Calculated properties

r2SCAN+rVV10 run on trigonal BaSrCu3 (P3m1, trigonal) finished: volume of the unit cell = 138.8 Å³, number of atoms in the cell = 5
vdW-DF3-opt1 run on tetragonal SrBaSi (P42/mmc, tetragonal) finished: volume of the unit cell (6 atoms) = 228.8 Å³
hybrid DFT (HSE06) run on rhombohedral Hf2VMo2 (R-3m, rhombohedral) finished: volume of the unit cell (hexagonal axes, Z = 3) = 260.6 Å³
vdW-DF2 run on hexagonal HoB2 (P6/mmm, hexagonal) finished: volume of the unit cell (Z = 1) = 37.20 Å³, volume per atom = 12.40 Å³
DFT-PBEsol run on tetragonal TaHf7 (I4/mmm, tetragonal) finished: volume of the unit cell = 333.9 Å³, number of atoms in the cell = 16
vdW-DF-C09 run on tetragonal Cs2ZnSnTe4 (I-42m, tetragonal) finished: volume of the unit cell = 584.9 Å³, number of formula units Z = 2, volume per atom = 36.56 Å³
DFT (LDA) run on molysite (FeCl3) (R-3) finished: volume of the unit cell (hexagonal axes) = 490.0 Å³, number of formula units Z = 6
DFT (r2SCAN) run on rhombohedral SrBi2PbO6 (R3, rhombohedral) finished: volume of the unit cell (hexagonal axes) = 490.3 Å³, number of formula units Z = 3, volume per atom = 16.34 Å³